First-principles data

Formula; Space group; Case; Theory; Remark; Result
Fr2CdTe2; Ibam; -; DFT-r2SCAN; -; "theoretical largest eigenvalue gap in the neighborhood of the Fermi level 2.089 eV; theoretical gap between the highest occupied and lowest unoccupied levels 2.089 eV"
scandium aluminum nitride ScAl₂N₃; #187; Vac_Al× center (site 3 of 3), supercell of 48 atoms; DFT-HSE06; doubtful: the moment doesn't fit the electron count, so bands are partly filled on this k-mesh; "theoretical largest eigenvalue gap in the neighborhood of the Fermi level 2.782 eV; theoretical gap between the highest occupied and lowest unoccupied levels 0.000 eV; net spin magnetic moment per cell 2.5 μ_B; maximum atom-resolved spin moment 0.445 μ_B"
HfSn₃S₅Se₃; #6; Vac_Se× center (next to 1 Hf and 2 Sn), supercell of 36 atoms; SOGGA11; -; "theoretical largest eigenvalue gap in the neighborhood of the Fermi level 0.735 eV; theoretical gap between the highest occupied and lowest unoccupied levels 0.000 eV"
rubidium chloride RbCl₃; #166; Br_Cl center (4-fold site), 1 out of 24; DFT (LDA); -; "theoretical largest eigenvalue gap in the neighborhood of the Fermi level 2.335 eV; theoretical gap between the highest occupied and lowest unoccupied levels 2.335 eV"